DFT results

V₂NiBa₃O₉ (No. 194) by PBE+U => unit-cell volume 400.5 Å³, number of atoms in the cell 30